Simulation summary

Calculations on the (001) surface of MnNi2 (space group I41/amd) (21.5 Å film) with DFT-r2SCAN yield a work function of 4.63 eV.
With DFT-r2SCAN, we obtain for BaScNpO6 (space group P-31c) a hole effective mass in the ab plane of 4.3 m_0 and a hole effective mass along c of 3.2 m_0.
Calculations on Tl2PaBr6 (space group P21/c) with r²SCAN+rVV10 yield a root-mean-square displacement of Tl along one axis at 298 K of 0.222 Å, a root-mean-square displacement of Pa along one axis at 298 K of 0.162 Å and a root-mean-square displacement of Br along one axis at 298 K of 0.199 Å.
Calculations on monoclinic In3AlN2As2(010) (space group Cm) (7.3 Å film) with DFT-HSE06 yield a calculated energy gap of 0.73 eV.
Calculations on C9H7N3 (space group P-1) with DFT-HSE06 yield a calculated energy gap of 2.62 eV.
With DFT-r2SCAN, we obtain for VRhPt14 (space group P4/mmm) a heat of formation of -0.16 eV atom⁻¹.
With r²SCAN+rVV10 shifted to the HSE06 gap, we obtain for orthorhombic BaPdSe2 (space group Cmcm) a calculated excess of the optical onset over the energy gap of 0.54 eV, an absorption threshold for vertical transitions at α = 10 μm⁻¹ of 2.32 eV, a direct contribution to the absorption coefficient at 589 nm of 7.7 per μm and an ideal solar cell efficiency η (thickness L = 0.5 μm, direct absorption) of 20.5 %.
Calculations on K5Tl3O (space group Cmcm) with r²SCAN shifted to the HSE06 gap+SOC yield a long-wavelength limit of the optical refractive index n∞ of 3.80, a high-frequency dielectric constant ε∞ of 14.4, a real part of the complex refractive index at 589 nm of 2.74, a double refraction at long wavelengths of 0.975, a birefringence (λ = 589 nm) of 0.192 and an absorption threshold for vertical transitions at α = 1 μm⁻¹ of 0.65 eV.
With r²SCAN+SOC, we obtain for hole carriers in rhombohedral LaBiO3 (space group R3c) a maximum S²σ/τ at 300 K of 15 ×10¹⁰ W/(m K² s), a maximum S²σ/τ at 600 K of 18 ×10¹⁰ W/(m K² s) and a maximum S²σ/τ at 900 K of 15 ×10¹⁰ W/(m K² s).
With r²SCAN+rVV10, we obtain for the 119Sn Mössbauer spectrum of K2AgSnCl8 (space group P-1) a Sn IS vs. CaSnO3 or SnO2 of 0.69 mm/s, a quadrupole splitting ΔEQ of Sn of -0.56 mm/s, an electric field gradient Vzz at Sn of 6.66 ×10²¹ V/m² and a Sn-site field-gradient asymmetry parameter of 0.30.
With DFT-r2SCAN, we obtain for monoclinic Y4N2Se2S (space group C2/m) (at 600 K) an intragrain lattice thermal conductivity along a for a grain size of 100 nm of 2.0 W/(m K), a b-axis lattice thermal conductivity of a single 100 nm grain of 3.3 W/(m K) and a lattice contribution to the thermal conductivity along c within one grain of size 100 nm of 1.9 W/(m K).
With DFT-r2SCAN, we obtain for hexagonal MgCrN2 (space group P6_3/mmc) (at 600 K) a force from third-order IFCs as % of that from second-order IFCs at classical thermal displacements of 14, a four-phonon percentage of the total scattering rate of heat-carrying phonons of 5 and a percentage of lattice thermal conductivity from wave-like tunnelling of 2.
Calculations on hole carriers in orthorhombic AuInGeS3 (space group Cmcm) with r²SCAN+SOC (remark: The undoped crystal's own electrons and holes change the coefficient by 10 μV/K or more up to 10¹⁸ per cm³ at 900 K, and the second set's often at heavier doping and lower temperature too. Those values hang on the gap, and on giving electrons and holes the same relaxation time. r2SCAN usually makes a gap too narrow. HSE06 gives these bands a gap of 1.23 eV) yield a Seebeck coefficient (1e+18 cm⁻³ doping, 900 K) of 465 μV/K, a Seebeck coefficient (1e+19 cm⁻³ doping, 900 K) of 407 μV/K and a Seebeck coefficient (1e+20 cm⁻³ doping, 900 K) of 215 μV/K.
Calculations on orthorhombic Pd2PtGe (space group Fmmm) with DFT-r2SCAN yield a ρ of 13.3 g/cc.
Calculations on tetragonal FeRh6Zn (space group P4/mmm) with DFT-r2SCAN yield an electric field gradient Vzz at Fe of -0.23 ×10²¹ V/m², a Fe-site field-gradient asymmetry parameter of 0.00, an electric field gradient Vzz at Zn of 0.42 ×10²¹ V/m², a Zn-site field-gradient asymmetry parameter of 0.00, a magnitude of the Zn quadrupole coupling constant of 1.23 MHz and a highest Zn NQR frequency of 0.369 MHz.
With r²SCAN+U and HSE06, we obtain for monoclinic MnIn2F8 (space group C2/m) a ν of the strongest IR band of 364 1/cm, a band strength A of the most intense IR absorption of 513 km/mol, an IR intensity summed over all modes of 2592 km/mol and a maximum polar LO phonon wavenumber of 637 1/cm.